Computed values

At the r²SCAN level, Sc4RhAg3 (P4/mmm) shows a reflectivity at 450 nm of 33 %, a reflectivity at 550 nm of 34 %, a reflectivity at 633 nm of 46 % and a reflectivity at 650 nm of 48 %.
At the r2SCAN with spin–orbit coupling level, tetragonal BGaNa₂S₄ (#82) shows a r2SCAN gap with SOC of 3.78 eV.
According to r²SCAN, the tetragonal ordered Rb₀.₅Li₀.₅NO₃(211) surface (#115) (remark: perhaps lowered by a distortion) has a surface energy per unit area of 0.1 J/m².
At the HSE level, a H interstitial defect in B1 calcium monoselenide shows a transition level ε(1+/1-) measured from the VBM of 1.76 eV and a transition level ε(1+/1-) measured down from the CBM of 1.20 eV.
According to HSE, rhombohedral AlCr₂O₆Sc (#146) (+1.6% uniaxial deformation along [0001], cell otherwise fixed) has a largest on-site spin moment of 2.628 Bohr magnetons.
At the r2SCAN+rVV10 level, the trigonal CZr₃(011̄1) surface (#164) shows a surface energy per unit area of 2.1 J/m².
At the r2SCAN+rVV10 level, orthorhombic Ba₂Bi₃Pd (#25) shows an average interband ε₂ between 800 and 2500 nm of 18.
According to r2SCAN+rVV10, hexagonal BiLaLi (#194) has an average interband ε₂ between 800 and 2500 nm of 17.
At the HSE06+D3 level, triclinic C₈H₁₂S₄ (#2) (at a pressure of 1.5 GPa) shows a calculated band gap Eg of 2.6 eV.
According to HSE, the (010) surface plane of orthorhombic lithium zinc orthophosphate (LiZnPO₄) (#33) (O termination above LiZnPO₂, from the bulk band edges) has a VBM depth below vacuum of 8.7 eV.
According to r²SCAN, perovskite GdO₃Rh has an energy above the convex hull of 0.0 meV atom⁻¹, a cohesive energy of the solid of 5.98 eV atom⁻¹ and a D_calc of 8.76 g/cc.
According to HSE, Na2Ga2GeS6 (Fdd2) has a ΔEf of -0.9 eV atom⁻¹.
At the r2SCAN+U level, monoclinic CsO₅V₂ (#14) shows a second-order elastic constant C46 of -3.6 GPa.
At the HSE level, trigonal Cl₆Cr₂K (#162) shows a calculated band gap Eg of 0.6 eV.
According to r2SCAN+rVV10, orthorhombic P₄Sr₅ (#64) (for T = 300 K) has a percentage ratio of third-order to harmonic forces under classical thermal sampling of 19, a four-phonon share of heat-carrying phonon scattering in per cent of 5 and a percentage of κ_lat carried by phonon coherences of 9.
At the r2SCAN+rVV10 level, a neutral Sn interstitial in monoclinic Ca₂InIr₂Sn₃ (#8) (32-atom host supercell, chemical potentials taken from the elemental phases) shows an E_form of 2.9 eV.